Calculated properties

When Ba3Co4Ge4 [I-43m] is calculated with DFT (r2SCAN), the Ge 4p orbital occupancy per atom is 3.5 and the occupied Ge 4p band centre relative to E_F is -2.35 eV.
When tetragonal CaCdGe [P4/nmm] is calculated with DFT-PBEsol, the compression modulus is 54 GPa.
When trigonal NbV2Au9 [P-3m1] is calculated with HSEsol, the cell volume per atom is 17.2 Å3/atom.
We ran r2SCAN+rVV10 on orthorhombic BaCaZnP2 [Cmc2_1] (300 K) and found that its median heat-carrier speed in the most thermally conductive direction is 1.5 km s⁻¹ and its median relaxation time of heat-carrying phonons along the highest-κ direction is 8.4 ps.
We ran r2SCAN+rVV10 on tetragonal Fe2B(001) grown on cubic C(100) (remark: this method failed a lab check: work of separation) and found that its work of separation is 4.05 J/m2.
When orthorhombic Zr4Co3Ru [Pmmm] is calculated with DFT (r2SCAN), the Zr 4d orbital occupancy per atom is 3.1, the occupied Zr 4d band centre relative to E_F is -2.47 eV, the Co 3d orbital occupancy per atom is 7.8, the occupied Co 3d band centre relative to E_F is -2.41 eV, the Ru 4d orbital occupancy per atom is 7.4 and the occupied Ru 4d band centre relative to E_F is -2.71 eV.
When SrCaO2 [R-3m] (1 + 1 superlattice) is calculated with DFT-PBEsol, the CBM effective mass is 0.52 m_0.
When orthorhombic La3Ag4Sn4 [Immm] is calculated with DFT (r2SCAN), the average net Bader charge per La atom is 1.49 e, the average net Bader charge per Ag atom is -0.45 e and the average net Bader charge per Sn atom is -0.66 e.
When amorphous Te37Se32Sb31 is calculated with r2SCAN+rVV10 (remark: a learned potential made the glass), the ρ is 5.538 g/cm³, the modulus of elasticity is 21.100 GPa, the mean coordination is 2.575, the average distance between bonded atoms is 2.766 Å and the formation energy E_f is -0.069 eV atom⁻¹.
When tetragonal Ti4AlGe6Si [I-4m2] is calculated with DFT (r2SCAN), the g(E_F) is 0.22 per eV per atom.
When monoclinic Ba2BiTaO6 [C2/m] (+1.5% axial strain in the [001] direction) is calculated with TASK, the optical absorption threshold at 10 per micron is 4.290 eV, the R(589 nm) is 13.61 %, the refractive index n (λ = 589 nm) is 2.169, the extinction coefficient κ (λ = 589 nm) is 0.000, the refractive index n (λ = 193 nm) is 2.548 and the extinction coefficient κ (λ = 193 nm) is 1.355.
When monoclinic VAsO4 [P2_1/c] (300 K) is calculated with DFT (r2SCAN), the lattice thermal conductivity along the a axis within a single 100 nm grain is 1.9 W m⁻¹ K⁻¹, the intragranular κ_lat along the b axis (grain size 100 nm) is 1.6 W m⁻¹ K⁻¹ and the single-grain lattice thermal conductivity κ_l (c axis, 100 nm grain) is 1.1 W m⁻¹ K⁻¹.
When ScGe [Cmcm] (+1.5% shear strain between [001] and [100]) is calculated with hybrid DFT (HSE06), the electronic DOS in a window of about ±0.2 eV centered on the Fermi energy is 0.387 states/eV per atom, the Fermi-surface average of v_F is 5.889 10⁵ m/s, the strain energy per atom is 1.417 meV per atom and the shear stress is 1.592 GPa.
We ran r2SCAN + spin-orbit coupling on holes in Li2BeH4 [P21/c] and found that its S (900 K, doping 1e+18 cm⁻³) is 792 uV/K, its S (900 K, doping 1e+19 cm⁻³) is 593 uV/K, its S (900 K, doping 1e+20 cm⁻³) is 395 uV/K and its S (900 K, doping 1e+21 cm⁻³) is 200 uV/K.
We ran r2SCAN+rVV10 on Fm-3m PbTe(100) on P42/mnm MgTa2O6(100) and found that its work of separation is 0.492 J/m2, its closest atomic contact across the interface is 2.61 Å and its interface dipole potential is -0.344 eV.
We ran hybrid DFT (HSE06) on monoclinic Mn2TeS6 [C2/m] and found that its calculated E_g (monolayer) is 0.76 eV.
We ran OFR2 on tetragonal Y5AgIn4 [P4/mmm] (remark: doubtful: it includes the strain energy of another functional's geometry) and found that its formation energy is -0.52 eV atom⁻¹.
We ran DFT (r2SCAN) on orthorhombic DyPtAl [Pnma] and found that its Im ε_inter at ħω = 3 eV is 11 and its Im ε_inter at ħω = 5 eV is 7.0.
We ran hybrid DFT (HSE06) on monoclinic potassium tetratitanate [C2/m] (+1.2% axial strain in the [010] direction) (remark: doubtful) and found that its directional harmonic mean hole mass ⟨1/m_h*⟩⁻¹ is 4.544 m_0.
We ran DFT (r2SCAN) on the (001) orthorhombic GdAl4 surface [Imma] and found that its surface energy per unit area is 1.26 J/m2.
We ran DFT (r2SCAN) on a random alloy of CaNi0.5Co1.5Ge2 [I4/mmm] and found that its cell volume per atom is 16.2 Å3/atom.
When Na(CH4ON2)Cl·H2O [C2] is calculated with r2SCAN+rVV10 and r2SCAN, the C46 is -3.7 GPa.
We ran strained cells' stresses (r2SCAN+rVV10) on cubic Ba3Bi4 [P2_13] (temperature: 300, bands: hse06, carriers: holes, doping: 19) and found that its longitudinal modulus used as AMSET input is 42 GPa.
When the (10-10) hexagonal SrGaSn surface [P6_3/mmc] (outermost layer 0.5 Sr (out of 2 Sr), subsurface Ga (out of GaSn), Sn (out of GaSn), 1.5 Sr (out of 2 Sr) and GaSn) is calculated with DFT (r2SCAN), the surface energy per unit area is 0.88 J/m2.